[DFT-r2SCAN] Sr2BiScO6 [P21/c, #14]: (∂Eg/∂T)_V at T ≈ 300 K (fixed cell, r²SCAN phonons) = -0.760 meV/K
[DFT-r2SCAN] CsYCdSe3 [Cmcm, #63]: (∂Eg/∂T)_V at T ≈ 300 K (fixed cell, r²SCAN phonons) = -0.658 meV/K